formula & symmetry & functional & remark & result & experiment \\
\hline
tetragonal CsPb2Br5 & I4/mcm & r²SCAN0 & - & calculated least direct gap 5.16 eV & - \\
BaSmFe$_2$O$_5$ & P4/mmm & DFT-HSE06 & 4f levels left out & calculated least direct gap 1.65 eV & - \\
Zn$_3$TeO$_6$ & R$\bar{3}$ & DFT-HSE06 & - & calculated least direct gap 3.57 eV; calculated band gap with spin-orbit coupling 3.39 eV; density 6.18 g/cm³; energy above competing phases 32 meV/atom & - \\
KTiS2 & R-3m & DFT-HSE06 & - & calculated least direct gap 1.97 eV & - \\
α-MgSO$_4$ & - & DFT-HSE06 & - & calculated least direct gap 7.87 eV; calculated band gap with spin-orbit coupling 7.79 eV & - \\
LaRhO$_3$ & Cmcm & DFT-HSE06 & - & calculated least direct gap 2.50 eV; calculated band gap with spin-orbit coupling 2.50 eV & LaRhO3 (Pnma): band gap 1.35 eV \\
forsterite (Mg$_2$SiO$_4$) & - & r²SCAN+D4 & - & calculated least direct gap 5.69 eV & band gap 8.8 eV (forsterite) \\
Ga$_2$Te$_2$S & Cc & r²SCAN+rVV10 & - & calculated least direct gap 1.31 eV; calculated band gap with spin-orbit coupling 1.19 eV & - \\
BiAlTeCl$_4$ & I$\bar{4}$ & DFT-HSE06 & - & calculated least direct gap 2.87 eV & - \\
In2GaF5 & I4mm & DFT-HSE06 & - & calculated least direct gap 3.50 eV; calculated band gap with spin-orbit coupling 3.34 eV & - \\
Ba6Ge2NH & P21/c & r²SCAN+rVV10 & - & calculated least direct gap 0.71 eV & - \\
RbFeMo$_2$O$_8$ & P$\bar{3}$m1 & B3LYP & - & calculated least direct gap 3.89 eV & - \\
BeHCl & Cmc21 & DFT-HSE06 & - & calculated least direct gap 7.04 eV & - \\
H$_8$Si$_9$C$_4$O$_{15}$F$_6$ & P1 & DFT-HSE06 & - & calculated least direct gap 5.20 eV & - \\
C$_{14}$H$_{14}$ClN & P$\bar{1}$ & r²SCAN+rVV10 & - & calculated least direct gap 3.23 eV & - \\
FrNiP$_3$O$_9$ & R32 & DFT-HSE06 & - & calculated least direct gap 6.21 eV; calculated band gap with spin-orbit coupling 6.18 eV & - \\